Computed values

r2SCAN meta-GGA gives Sr₂P₆O₁₇ (P2₁) a powder SHG coefficient of 0.18 pm/V, a d_max for E(2ω) ∥ E(ω) of 0.29 pm/V and a Miller coefficient of 0.053 pm/V.

r2SCAN meta-GGA gives Ag₂SrSiSe₃S (P1) a powder SHG coefficient of 4.50 pm/V, a d_max for E(2ω) ∥ E(ω) of 7.47 pm/V and a Miller coefficient of 0.026 pm/V.

r2SCAN meta-GGA gives HfCaGe₂O₇ (C2) a powder SHG coefficient of 0.77 pm/V, a d_max for E(2ω) ∥ E(ω) of 1.09 pm/V and a Miller coefficient of 0.059 pm/V.

r2SCAN meta-GGA gives ZnAg₂SiTe₄ (I4̄) a powder SHG coefficient of 95.1 pm/V, a d_max for E(2ω) ∥ E(ω) of 130 pm/V and a Miller coefficient of 0.168 pm/V.

r2SCAN meta-GGA predicts that RuNiZr₂Sb₂ (I4̄2d) has a powder SHG coefficient of 34.9 pm/V, a d_max for E(2ω) ∥ E(ω) of 47.7 pm/V and a Miller coefficient of 0.008 pm/V.

r2SCAN meta-GGA predicts that In₂Zn₃Te₆ (R3) has a powder SHG coefficient of 52.6 pm/V, a d_max for E(2ω) ∥ E(ω) of 122 pm/V and a Miller coefficient of 0.130 pm/V.

r2SCAN meta-GGA predicts that Al₃LaSrO₇ (Cmm2) has a powder SHG coefficient of 0.14 pm/V, a d_max for E(2ω) ∥ E(ω) of 0.19 pm/V and a Miller coefficient of 0.015 pm/V.

r2SCAN meta-GGA gives In₂ScYO₆ (R3) a powder SHG coefficient of 1.17 pm/V, a d_max for E(2ω) ∥ E(ω) of 1.78 pm/V and a Miller coefficient of 0.035 pm/V.